We ran DFT (r2SCAN) on Ru$_4$AcB$_4$ (P4$_2$/n) and found that its net magnetic moment is 0.00 μB per formula unit.

We ran DFT (PBEsol) on Be$_4$PtIr$_4$Ru (P4/mmm) and found that its net magnetic moment is 0.00 μB per formula unit.

When AlI$_4$ (P2$_1$) is calculated with rev-vdW-DF2, the magnetic moment is 0.00 μB/formula unit.

When PtCoFe$_2$ (Pmmm) is calculated with DFT (r2SCAN) (remark: another spin order may be lower), the total magnetic moment is 8.05 μB/formula unit.

When CrPdSe$_3$ (P$\bar{3}$1m) is calculated with HSE06+D3 (remark: the magnetic order is undecided), the total magnetic moment is 0.00 μB per formula unit.

When AlKO$_2$ (Pna2$_1$) is calculated with DFT (r2SCAN), the total spin moment is 0.00 μB/formula unit.

When Pt$_2$Ni$_3$Fe$_4$ (I4/mmm) is calculated with DFT (r2SCAN) (remark: the magnetic order is undecided), the magnetic moment is 14.77 μB per formula unit.

When LuCsSi$_4$Te$_{10}$ (I$\bar{4}$) is calculated with DFT (r2SCAN), the magnetic moment is 0.00 μB/formula unit.

When RhSm$_2$Ca$_5$ (C2/m) is calculated with DFT (PBEsol) (remark: 4f moments left out), the net magnetic moment is 0.00 μB/formula unit.

We ran r2SCAN+U on CsRb3Mg2V2F12 (P63/mmc) and found that its net magnetic moment is 0.00 μB per formula unit.

We ran r2SCANh on SmAsO$_4$ (I4$_1$/a) (remark: other calculations of this phase find no net moment) and found that its magnetic moment is 5.00 μB per formula unit.

When Sc2Al2CO4 (R3m) is calculated with r2SCAN+rVV10, the total spin moment is 0.00 μB/formula unit.

We ran DFT (r2SCAN) on Co$_8$Mn (I4/mmm) and found that its total spin moment is 17.99 μB per formula unit.

When In$_7$N (P$\bar{4}$m2) is calculated with r2SCAN+rVV10, the magnetic moment is 0.00 μB per formula unit.

We ran PBE+U on VCrScO$_7$ (R3) and found that its net magnetic moment is 0.00 μB/formula unit.

We ran WC on Ni$_2$Pt (Cmcm) and found that its total magnetic moment is 1.75 μB/formula unit.

When AlNi$_2$Li (Fm$\bar{3}$m) is calculated with DFT (PBEsol), the total spin moment per formula unit is 0.00 μB.

We ran r2SCAN+rVV10 on Ba2Ge3Te (P21/m) and found that its net moment m per formula unit is 0.00 μB.

We ran WC on LiMnF3 (R-3) (remark: not the ground state) and found that its magnetic moment per formula unit is 5.0 μB.

We ran r2SCAN+rVV10 on Bi$_2$RhLa (I4/mmm) and found that its net moment m per formula unit is 0.53 μB.

When Mn$_2$YCaO$_6$ (P2$_1$/m) is calculated with DFT (r2SCAN), the total spin moment per formula unit is 7.0 μB.

When NpRb$_2$CsF$_6$ (C2/m) is calculated with r2SCAN+U, the total spin moment is 4.0 μB per formula unit.

We ran DFT (r2SCAN) on Sc$_4$CS$_5$ (P$\bar{1}$) and found that its net moment per formula unit is 0.00 μB.

When Ba3Cu3Sc3InO12 (I222) is calculated with DFT (r2SCAN), the total spin moment is 3.00 μB per formula unit.

When C15 Pd$_2$Sr is calculated with DFT (r2SCAN), the magnetic moment per formula unit is 0.00 μB.

When Eu3Rh3Sb4 (I-43d) is calculated with PBE+U, the magnetic moment per formula unit is 0.00 μB.

We ran r2SCAN+rVV10 on Zn$_2$TbRbS$_4$ (P$\bar{3}$m1) (remark: 4f moments left out) and found that its total magnetic moment is 0.00 μB per formula unit.

When Si$_3$Br$_7$ (R$\bar{3}$) is calculated with r2SCAN+rVV10, the net magnetic moment is 0.00 μB/formula unit.

We ran hybrid DFT (HSE06) on MoMnP$_2$ (P6$_3$/mmc) (remark: other calculations of this phase find no net moment) and found that its magnetic moment is 3.21 μB/formula unit.

We ran DFT (r2SCAN) on Co$_9$Lu$_2$Dy (R$\bar{3}$m) (remark: 4f moments left out) and found that its total spin moment per formula unit is 12.68 μB.

When YScV2Ge2 (P4/nmm) is calculated with DFT (r2SCAN), the total magnetic moment is 0.00 μB/formula unit.

We ran PBE+U on V$_3$YLiO$_8$ (P3m1) (remark: another spin order may be lower) and found that its magnetic moment is 3.00 μB per formula unit.